In6N3S2O (#12) by SevenNet-l3i5 (machine-learned potential) -> unit cell volume 399.0 Å³, number of formula units Z 2
YNiSi3 (Cmmm) by PET-OMat-S (machine-learned potential) -> cell volume 327.6 Å³, number of atoms in the cell 20
K2Ca2AsSb (P4mm) by PBEsol -> unit cell volume 210.5 Å³, number of atoms in the cell 6, volume per atom 35.09 Å³
Ir6WTa (#187) by SevenNet-0 (machine-learned potential) -> unit cell volume 120.5 Å³, number of formula units Z 1
Cu2Al3 (P-3m1) by r2SCAN -> conventional cell volume (5 atoms) 72.68 Å³
CdCuAgSiTe4 (#82) by r²SCAN+rVV10 -> cell volume V 466.7 Å³, number of formula units Z 2
Ga3ScO6 (Cm) by PBEsol -> unit cell volume 223.4 Å³, number of atoms in the cell 20, volume per atom 11.17 Å³
indium(II) sulfide (InS) (#12) by HSE06+D3(BJ) -> unit-cell volume (Z = 4) 203.5 Å³, volume per atom 25.43 Å³
Ti2ZrHfSi4 (#6) by PBEsol -> unit-cell volume 126.9 Å³, number of formula units Z 1
BVCSn (#156) by PET-OMat-S (machine-learned potential) -> volume of the unit cell (4 atoms) 52.87 Å³
Hg4SSe2Te (#160) by HSE06 -> conventional cell volume (hexagonal axes, 24 atoms) 719.7 Å³
Lu2Co2P2N (C2/m) by r2SCAN -> conventional cell volume 191.0 Å³, number of atoms in the cell 14, volume per atom 13.64 Å³
B27 titanium monosilicide by MACE-MPA-0 (machine-learned potential) -> conventional cell volume (8 atoms) 117.8 Å³
ZnMg3S3Se (R3m) by SevenNet-l3i5+D3(BJ) (machine-learned potential) -> volume of the unit cell (hexagonal axes) 536.8 Å³, number of atoms in the cell 24, volume per atom 22.37 Å³
Pb4C3Ge (P3m1) by rev-vdW-DF2 -> unit cell volume 175.2 Å³, number of atoms in the cell 8
Sr3Pd20Ge6 (Fm-3m) by r2SCAN -> unit cell volume 1974 Å³, number of atoms in the cell 116
Au4Pd (#71) by EAM (force field) -> cell volume (Z = 2) 165.2 Å³, volume per atom 16.52 Å³
PtTi4Zr (#65) by PBEsol -> unit cell volume 203.1 Å³, number of atoms in the cell 12
ZrNH (#62) by r2SCAN -> unit cell volume (Z = 4) 110.4 Å³
MgCd5S6 (Cm) by WC -> unit cell volume (24 atoms) 590.5 Å³, volume per atom 24.60 Å³
Ti2NiCaO6 (#146) by r²SCAN+U -> unit cell volume (hexagonal axes) 330.6 Å³, number of atoms in the cell 30, volume per atom 11.02 Å³
zinc(II) sulfide (ZnS) (#156) by Stillinger-Weber (force field) -> volume of the unit cell (16 atoms) 316.0 Å³
GaAlO2Cl2 (#25) by vdW-DF3-opt1 -> volume of the unit cell 92.09 Å³, number of formula units Z 1
C2H7ClN4S (#14) by r²SCAN+rVV10 -> unit-cell volume 621.0 Å³, number of atoms in the cell 60